Task: estimate the r2SCAN+rVV10 result for C26H20N2S6 (space group P-1, triclinic).
Answer: E_f 0.0 eV per atom

Task: estimate the r2SCAN+rVV10 result for SmNa2KI6 (space group R3, rhombohedral).
Answer: E_f -1.6 eV per atom

Q: What does r²SCAN give for AuPd5Ba8 (space group I-4, tetragonal)?
A: The E_f is -0.5 eV per atom.

Q: What does HSEsol give for InBiTe2 (space group R-3m, rhombohedral)?
A: The E_f is -0.3 eV per atom.

Q: What does r2SCAN+U give for Fe3Mg8Cu9Sb4O27 (space group P-62m, hexagonal)?
A: The E_f is -1.9 eV per atom.

Q: What does r2SCAN+rVV10 give for Sr8Bi5S (space group I-4)?
A: The E_f is -1.3 eV per atom.

Task: estimate the r2SCAN+rVV10 result for IrTe2 (space group P-3m1, trigonal) (without spin polarization).
Answer: E_f -0.3 eV per atom

Q: What does r²SCAN give for Zn7Cu2La3 (space group R-3m, rhombohedral)?
A: The E_f is -0.3 eV per atom.

Q: What does DFT-LDA give for SnSr2BaO (space group P4/mmm, tetragonal) (remark: doubtful: it includes the strain energy of another functional's geometry)?
A: The E_f is -1.7 eV per atom.

Task: estimate the PET-OMat-S (machine-learned potential) result for Al2NiRh2Ru3 (space group P4/mmm, tetragonal).
Answer: E_f -0.2 eV per atom

Task: estimate the r2SCAN+rVV10 result for C24H18BrCo2KO8 (space group P-1).
Answer: E_f -0.3 eV per atom

Task: estimate the vdW-DF3-opt2 result for SnInScSe4 (space group R3m, rhombohedral).
Answer: E_f -0.9 eV per atom

Q: What does vdW-DF-C09 give for Mo2TiSiC4 (space group P3m1, trigonal) (remark: doubtful: it includes the strain energy of another functional's geometry)?
A: The E_f is 0.2 eV per atom.

Q: What does vdW-DF-cx give for IrMnBr6 (space group R-3, rhombohedral)?
A: The E_f is -0.8 eV per atom.

Q: What does r²SCAN give for In2ZnSe4 (space group Fd-3m, cubic)?
A: The E_f is -0.7 eV per atom.

Task: estimate the r2SCAN+U result for InNiAg2F7 weberite.
Answer: E_f -2.1 eV per atom